HSE06 gives Y2NCl3 (#11) a cell volume (Z = 2) of 286.6 Å³.